compound  space group  functional  result
hexagonal WMoSe4  No. 187  r2SCAN+rVV10  cell volume V (6 atoms) 124.3 Å³
SrIn  C2/m  r2SCAN meta-GGA  unit-cell volume 292.7 Å³; number of formula units Z 4; volume per atom 36.58 Å³
chalcopyrite-type ZnGeP2  -  WC  unit-cell volume 316.5 Å³; number of formula units Z 4
hexagonal YIrAl  No. 189  r2SCAN meta-GGA  conventional cell volume 171.7 Å³; number of atoms in the cell 9; volume per atom 19.08 Å³